First-principles data

r²SCAN predicts that Sc4InC2S (P-6m2) has a bulk modulus B of 105 GPa.
r²SCAN gives Ag2Au3Zn4 (C2/m) a bulk modulus B of 121 GPa.